Computed values

At the N12 level, Li<sub>2</sub>O [I4<sub>1</sub>/amd, #141] (remark: doubtful: it includes the strain energy of another functional's geometry) shows an E<sub>f</sub> of -1.42 eV atom⁻¹. Measurements on Li2O (Fm-3m) find a formation enthalpy of -594 kJ/mol (298 K).
At the PBEsol level, Zr<sub>2</sub>Ru<sub>6</sub>B [Fm-3m, #225] shows an E<sub>f</sub> of -0.35 eV atom⁻¹.
At the r2SCAN+rVV10 level, C<sub>17</sub>H<sub>15</sub>BrO<sub>2</sub>S [P-1, #2] shows an E<sub>f</sub> of -0.10 eV atom⁻¹.
At the r2SCAN+rVV10 level, RuAgSb<sub>6</sub> [C2/m, #12] shows an E<sub>f</sub> of -0.04 eV atom⁻¹.